Crystal; Space group; Case; Method; Remark; Result
Ba2FePdO6; Fm-3m, no. 225; -; r2SCAN+U; -; average volume per atom 12.9 A^3/atom
zinc phosphorus triselenide; C2/m, no. 12; -; r2SCAN+rVV10; -; "hull distance 0.0 meV/atom; atomization energy per atom 3.05 eV atom⁻¹; mass density 4.82 g/cc"
ScNi4Ir; F-43m, no. 216; -; r²SCAN; -; "optical dielectric constant (real part, 633 nm) -6.6; imaginary dielectric function ε_2(633 nm) 24"
TlNpBr4; C2/c; -; r2SCAN+rVV10; -; "hull distance 95 meV/atom; atomization energy per atom 3.74 eV atom⁻¹; mass density 5.84 g/cc; formation enthalpy with spin-orbit coupling -1.474 eV atom⁻¹"
BaPbTeO6; P312, no. 149; -; r²SCAN; -; electron effective mass m* 0.50 m0
Cr5NiRh6; Immm, no. 71; -; r²SCAN; -; "free-carrier plasma frequency 3.26 eV; √⟨v_F²⟩ 2.72 ×10⁵ m/s; product of electrical resistivity ρ and carrier mean free path λ 13.9 ×10⁻¹⁶ Ω m²; minimum plasma frequency 2.91 eV; largest principal plasma frequency 3.72 eV; electrical resistivity times electron mean free path (ρ·λ) for transport along the best axis 10.9 ×10⁻¹⁶ Ω m²"
ThTl2F6; P-62m, no. 189; -; r²SCAN; -; calculated energy gap 4.17 eV
L12 NiPt3(211) surface; Pm-3m, no. 221; -; r²SCAN; -; surface formation energy 1.99 J m⁻²
HgBe4Se5; Cmc2_1, no. 36; -; r2SCAN+rVV10; -; net magnetization 0.00 μ_B/atom
IrSF; R3m, no. 160; -; r2SCAN+rVV10 shifted to the HSE06 gap; -; "ordinary-ray index of refraction at a wavelength of 589 nm 3.30; refractive index at 589 nm for light polarized along c 2.33"
CoNiGeSi; Pmc2_1, no. 26; on the lattice of PdNiGeSi; HISS; -; DOS within ~0.2 eV of E_F 0.228 states/eV per atom
Ca2Bi2O7; Imma, no. 74; -; r²SCAN; -; average volume per atom 14.1 A^3/atom
Cs2AmNb2O7; Cmcm, no. 63; -; r²SCAN; -; magnitude of the spin contribution to the americium magnetic moment in the presence of SOC 5.78 μB
K2ScPuO4; P2/m, no. 10; -; r2SCAN shifted to the HSE06 gap; -; "n(589 nm, E ⊥ ab) 1.95; index of refraction for a-polarized light (589 nm) 2.17; refractive index along the b axis at 589 nm 2.28"
Na8SnSb4; Fd-3m; at 300 K; r2SCAN+rVV10; -; "median mean free path Λ of thermal energy carriers 29 nm; median v_g of heat-carrying phonons 1.6 km s⁻¹; median relaxation time τ of the heat carriers 14 ps"
a-Y0.4O0.6; -; Sn substituting for Y, mean over sites, Fermi level at the valence band's top, against grey Sn and hcp Y; r²SCAN; "the same calculation in HSE06 failed its lab check; a learned potential made the glass"; "formation energy of the +1 charge state 3.47 eV; formation energy of the 0 charge state 6.37 eV; formation energy of the -1 charge state 8.15 eV"